Co1 Mn1 Ti2 in Fm-3m was studied in r2SCAN, where its energy span of the magnon dispersion equals 261 meV.
CaCo4Sn4Ge2 in I-42m was studied in r2SCAN, where its energy span of the magnon dispersion equals 46 meV.